Calculated properties

crystal & symmetry & method & K 3p orbital occupancy per atom & VBM-referenced center of mass of the occupied K 3p partial DOS [eV] & Ac 6d orbital occupancy per atom & Ac 5f orbital occupancy per atom & VBM-referenced center of mass of the occupied Ac 5f partial DOS [eV] & Pu 6d orbital occupancy per atom \\
\hline
K2AcPuSe4 & P2/m & r2SCAN+rVV10 & 6.0 & -13.83 & 1.8 & 0.4 & -2.59 & 2.0 \\